V₃MnFe (space group #12) | r2SCAN | cell volume V (Z = 4): 244.8 Å³
Ba₃TaPb₂O₉ (space group #123) | SevenNet-l3i5 (machine-learned potential) | cell volume V: 242.4 Å³ | number of atoms in the cell: 15
Sr3BiBr3 (space group Pm-3m) | r2SCAN | cell volume V: 271.7 Å³ | number of atoms in the cell: 7 | volume per atom: 38.81 Å³
Ca₂₄Co₅RhO₃₆ (space group #147) | r2SCAN+U | cell volume V: 801.9 Å³ | number of formula units Z: 1
Li2WO4 (space group R-3) | HSEsol | cell volume V (hexagonal axes): 1673 Å³ | number of atoms in the cell: 126
Pb₅Se₂Te₃ (space group #166) | PBEsol | cell volume V (hexagonal axes, 30 atoms): 939.2 Å³
Mg₂ZnCd₂O₅ (space group #44) | MACE-MPA-0 (machine-learned potential) | cell volume V: 279.8 Å³ | number of atoms in the cell: 20
Hf₃GeO₈ (space group #121) | MS-PBEl | cell volume V: 260.1 Å³ | number of formula units Z: 2
C₂₀H₁₄Cl₆Hg₃N₄ (space group #2) | r2SCAN+rVV10 | cell volume V: 622.8 Å³ | number of atoms in the cell: 47
B1 TaC | optB88-vdW | cell volume V: 90.10 Å³ | number of formula units Z: 4
CoAuCu₃In (space group #156) | HSE06 | cell volume V: 87.58 Å³ | number of formula units Z: 1
Ni6Cu3Zn (space group Cm) | r2SCAN | cell volume V (Z = 2): 222.6 Å³ | volume per atom: 11.13 Å³
CaCu₅ (space group #191) | r2SCAN | cell volume V (6 atoms): 88.82 Å³
CoMnO₄H (space group #18) | r2SCAN | cell volume V: 108.4 Å³ | number of formula units Z: 2
BaCu₂Se₂ (space group #139) | PBEsol | cell volume V: 206.0 Å³ | number of atoms in the cell: 10
Au₃AsSe₄ (space group #215) | MACE-MPA-0 (machine-learned potential) | cell volume V: 214.1 Å³ | number of formula units Z: 1
AuGaS₂ (space group #122) | LDA | cell volume V (Z = 4): 328.7 Å³ | volume per atom: 20.54 Å³
GaAl₂As₂Sb (space group #44) | PBEsol | cell volume V (12 atoms): 297.0 Å³
Li₂NaGa₂ (space group #139) | PET-OMAD-S (machine-learned potential) | cell volume V (10 atoms): 205.7 Å³
MgCd₃Se₂TeS (space group #6) | PBE | cell volume V: 240.0 Å³ | number of formula units Z: 1 | volume per atom: 30.00 Å³
Nb₃W₂Mo₃ (space group #2) | PBEsol (remark: doubtful: it relaxed to a cell whose proportions differ from the given one's by over 8%) | cell volume V: 129.1 Å³ | number of formula units Z: 1 | volume per atom: 16.13 Å³
In₄Te₃ (space group #58) | r2SCAN+rVV10 | cell volume V (Z = 4): 898.5 Å³ | volume per atom: 32.09 Å³
Na₂O (space group #225) | vdW-DF2 | cell volume V (Z = 4): 175.2 Å³
C₃Ge₃Si₂ (space group #160) | PET-OMat-S (machine-learned potential) | cell volume V (hexagonal axes): 356.7 Å³ | number of atoms in the cell: 24